Simulation summary

monoclinic Fe3Ni [P2/m], +2% uniaxial strain along [100], other dimensions held by PBEsol+SOC => average DOS within approximately ±0.2 eV of the Fermi level 0.963 states/eV per atom, largest atomic spin magnetic moment 2.498 Bohr magnetons, largest magnitude of the atomic orbital moment μ_L 0.051 Bohr magnetons
tetragonal SnCdTeSe [P4/mmm], at 3 GPa by DFT-PBEsol => average DOS within approximately ±0.2 eV of the Fermi level 0.180 states/eV per atom, mean magnitude of the group velocity on the Fermi surface 7.870 10⁵ m/s
cubic FeSi [Pm-3m], at 12 GPa by hybrid DFT (HSE06) (remark: doubtful: the average over energy may be far from the value at the Fermi level itself, and can even change the other way) => average DOS within approximately ±0.2 eV of the Fermi level 0.060 states/eV per atom
tetragonal Sc2Cu2Zn(100) surface [P4/mbm], 7.0 Å film by mBEEF => average DOS within approximately ±0.2 eV of the Fermi level 0.837 states/eV per atom
tetragonal Ni5AuIn2 [I4/mmm] by HISS => average DOS within approximately ±0.2 eV of the Fermi level 0.235 states/eV per atom, largest atomic spin magnetic moment 0.985 Bohr magnetons
monoclinic K3NaN4Br2 [Cm], on the lattice of K3NaN4Cl2 by BEEF-vdW => average DOS within approximately ±0.2 eV of the Fermi level 0.540 states/eV per atom
PtAg5, (10-10) film, about 13 Å thick ({11-20} on the underlying hexagonal axes) by BLYP => average DOS within approximately ±0.2 eV of the Fermi level 0.283 states/eV per atom
RuAu [P4/nmm] by OFR2 => average DOS within approximately ±0.2 eV of the Fermi level 0.818 states/eV per atom, mean magnitude of the group velocity on the Fermi surface 4.125 10⁵ m/s